Calculated properties

Calculations on the (100) face of L10 MnIr (P4/mmm) (outermost layer Mn, subsurface Ir and, on the other side, outermost layer Ir, subsurface Mn) with r²SCAN yield an average surface energy of the two slab faces of 2.67 J m⁻² and a mean surface stress (f_xx + f_yy)/2 (tension positive) of 1.0 N/m.
Calculations on Na2PbPaCl8 (P2/m) with r2SCAN+rVV10 yield an occupation n_3p per Cl atom of 5.4 and a VBM-referenced center of mass of the occupied Cl 3p partial DOS of -3.75 eV.
Calculations on Rh2TeSeBr2 (Cm) with r2SCAN+rVV10 yield an average volume per atom of 23.9 Å3/atom.
With r2SCAN+rVV10, we obtain for SrLa2GaN (P4/mmm) a worst-axis ρ_0λ of 31.1 ×10⁻¹⁶ Ω m².
With r2SCAN+rVV10 with HSE06 band edges, we obtain for a Fe(Cd) center in ordered Hg0.25Cd0.75Te (P-43m) a number of unpaired electrons (q = +1) of 5 and a number of unpaired electrons (q = 0) of 4.
Calculations on Pr5O4(TeO3)2Br3 (C2/m) with r²SCAN (remark: 4f levels left out) yield an energy above the ground-state hull of 0.0 meV/atom, a calculated density of 5.81 g/cm3 and a formation energy per atom including spin-orbit coupling of -2.722 eV/atom.
Calculations on FrKNaBi (P-3m1) (cell parameters taken from FrKNaSb) with r²SCAN yield an isotropic shear modulus μ (Hill approximation) of 7.97 GPa, an aggregate Young's modulus Y (VRH) of 19.88 GPa, an elastic constant C11 of 29.51 GPa, an elastic constant C12 of 9.60 GPa and an elastic constant C13 of 8.43 GPa.
Calculations on FrLi3S2 (P-3m1) with GGA-PBEsol yield a formation energy per atom of -0.98 eV/atom.